BaBOF3 [#14], for T = 600 K
functional: r²SCAN
lattice thermal conductivity (a): 0.86 W/(m K)
lattice thermal conductivity (b): 0.75 W/(m K)
lattice thermal conductivity (c): 2.3 W/(m K)

HgPtCl6 [#12]
functional: r2SCAN+D3(BJ)
remark: doubtful
mean electron mass: 1.38 m_e

CsOsH2Br8 [P-1]
functional: r2SCAN+rVV10
rms displacement at 298 K (Cs, a): 0.180 Å
rms displacement at 298 K (Cs, b): 0.184 Å
rms displacement at 298 K (Cs, c): 0.194 Å
rms displacement at 298 K (Os, a): 0.150 Å
rms displacement at 298 K (Os, b): 0.141 Å
rms displacement at 298 K (Os, c): 0.121 Å

La_Ti at the TiSi(010)/Si(110) interface, areal density 1.59 × 10¹⁴ cm⁻²
functional: r²SCAN
remark: the contact is strongly strained; a lone dopant may differ; an idealized interface; this method failed its lab check
segregation energy (from the interior of TiSi): -3.11 eV